Calculated properties

- ZrMn (Fd-3m): r²SCAN energy above hull (E_hull) 20 meV per atom, cohesive energy per atom 4.57 eV atom⁻¹, total density of states (TDOS) at EF 0.71 per eV per atom, γ_bare 3.36 mJ/(mol K²), density ρ 6.53 g cm⁻³
- rhombohedral Al1 Ga8 Mg6 (R-3): r²SCAN energy above hull (E_hull) 137 meV per atom, cohesive energy per atom 2.45 eV atom⁻¹, total density of states (TDOS) at EF 0.39 per eV per atom, γ_bare 13.8 mJ/(mol K²), density ρ 4.11 g cm⁻³
- tetragonal Co2 Ni1 Pt1 (P4/mmm), biaxial ε∥ = -0.8%, (001) plane: PBEsol+DMFT electronic specific heat coefficient 99.00 mJ/(mol K²)
- LaZrSe3 (C2/m): r2SCAN+rVV10 energy above hull (E_hull) 110 meV per atom, cohesive energy per atom 5.55 eV atom⁻¹, total density of states (TDOS) at EF 0.34 per eV per atom, γ_bare 4.05 mJ/(mol K²), density ρ 6.02 g cm⁻³
- rhombohedral Co1 Ni3 (R-3m): PBEsol+DMFT electronic specific heat coefficient 70.84 mJ/(mol K²)
- rhombohedral Al1 B6 Zr2 (R-3m): PET-OMAD-S (machine-learned potential) linear CTE α_avg (300 K) 5.250 ppm/K, macroscopic Grüneisen parameter at 300 K 1.171, Cp(300 K) 147.15 J/(mol K), absolute entropy at 298.15 K 116.55 J/(mol K)
- orthorhombic Al2 Ge2 Sr3 (Immm): r²SCAN energy above hull (E_hull) 0.0 meV per atom, cohesive energy per atom 3.51 eV atom⁻¹, total density of states (TDOS) at EF 0.27 per eV per atom, γ_bare 4.41 mJ/(mol K²), density ρ 3.87 g cm⁻³
- tetragonal B3 Cr5 (I4/mcm): r²SCAN phonon entropy Sph(50 K) 1.6 J/(mol K), phonon entropy Sph(100 K) 17.6 J/(mol K), phonon entropy Sph(200 K) 71.2 J/(mol K), phonon entropy Sph(298 K) 123.2 J/(mol K), phonon entropy Sph(600 K) 240.8 J/(mol K), phonon entropy Sph(1000 K) 336.8 J/(mol K); vs measured: standard entropy = 137.7 J/(mol K) (tetragonal, 298 K)